Computed values

Formula, Symmetry, Theory, Result
chromium nickel gallium sulfide (Cr4NiGaS8), F-43m, DFT (PBEsol), cell volume (56 atoms) 918.8 Å³
lanthanum silver cadmium arsenide (LaAgCdAs2), P3m1, r2SCAN meta-GGA, cell volume 121.6 Å³; number of atoms in the cell 5
Cu4SnSb, F-43m, r2SCAN meta-GGA, cell volume 374.6 Å³; number of atoms in the cell 24
zirconium titanium oxide (ZrTi15O32), I-4m2, r2SCAN meta-GGA, cell volume (96 atoms) 1112 Å³; volume per atom 11.58 Å³
strontium calcium titanium oxide (SrCaTi4O8), Amm2, MACE-MPA-0 (machine-learned potential), cell volume 317.8 Å³; number of formula units Z 2
Zr3RhPt2In2Al, Amm2, r2SCAN meta-GGA, cell volume 337.7 Å³; number of formula units Z 2
scandium tungsten nitride (ScWN3), P2_1/m, PET-MAD-S 1.6 (machine-learned potential), cell volume 140.1 Å³; number of formula units Z 2
potassium lithium germanide (K3LiGe4), Pnma, r2SCAN meta-GGA, cell volume 953.6 Å³; number of formula units Z 4
LaYO3 (lanthanum yttrium oxide), P3m1, SevenNet-0 (machine-learned potential), cell volume (Z = 1) 76.48 Å³
TiTa2Mo3, Cmm2, r²SCAN+SOC, cell volume 198.6 Å³; number of atoms in the cell 12
W-Ru-Al compound WRuAl, P3_112, HISS+SOC, cell volume (Z = 3) 128.6 Å³
zinc-blende indium antimonide, F-43m, LAK, cell volume 300.4 Å³; number of formula units Z 4
AlB2-type yttrium diboride, P6/mmm, DFT (PBEsol), cell volume (3 atoms) 35.48 Å³
K2AsGeH, P2_1/m, rev-vdW-DF2, cell volume 256.5 Å³; number of atoms in the cell 10
Hf2N2S, Immm, SevenNet-l3i5 (machine-learned potential), cell volume (Z = 2) 167.5 Å³
ZnSnP2 (zinc tin phosphide), P-4m2, MS2, cell volume 89.98 Å³; number of formula units Z 1
BaAuZn2Sn, I4mm, r²SCAN+SOC, cell volume (Z = 2) 240.0 Å³
yttrium silver silicide (Y2Ag5Si2), P4/mmm, DFT (PBEsol), cell volume (9 atoms) 168.7 Å³
antifluorite rubidium oxide, Fm-3m, DFT-LDA, cell volume 281.3 Å³; number of formula units Z 4; volume per atom 23.44 Å³
Si5Ge3, Cm, MACE-MPA-0 (machine-learned potential), cell volume 356.2 Å³; number of atoms in the cell 16
Li7Cu, Fmmm, HSE06 hybrid DFT, cell volume (Z = 4) 570.4 Å³; volume per atom 17.82 Å³
GeS (germanium monosulfide), P3m1, r²SCAN+rVV10, cell volume 90.40 Å³; number of atoms in the cell 4; volume per atom 22.60 Å³
indium aluminum gallium selenide (In2AlGaSe6), P1, r2SCAN meta-GGA, cell volume 277.4 Å³; number of formula units Z 1
NaCl-type rubidium bromide, -, RPBE, cell volume 381.7 Å³; number of formula units Z 4
B2 FeCo, Pm-3m, r2SCAN meta-GGA, cell volume (Z = 1) 22.85 Å³
cesium indium oxide (CsInO2), R-3m, r²SCAN+rVV10, "cell volume (hexagonal axes, 12 atoms) 200.9 Å³; volume per atom 16.74 Å³"
Rb2TeI2Cl4, P-1, r²SCAN+rVV10, cell volume 309.7 Å³; number of formula units Z 1
cobalt tin silicide (Co16SnSi15), Fm-3m, r2SCAN meta-GGA, cell volume 1389 Å³; number of atoms in the cell 128
B5N3As2, Imm2, DFT-LDA, cell volume 168.2 Å³; number of formula units Z 2
K-Ni-Ga compound KNi2Ga9, P6/mmm, r2SCAN meta-GGA, cell volume 211.3 Å³; number of formula units Z 1
Sc-Ru-Pd compound Sc6RuPd2, P-62m, r2SCAN meta-GGA, cell volume 182.5 Å³; number of formula units Z 1
Ti-Zn-Ga compound Ti3Zn2Ga, P4/mmm, DFT (PBEsol), cell volume 89.40 Å³; number of formula units Z 1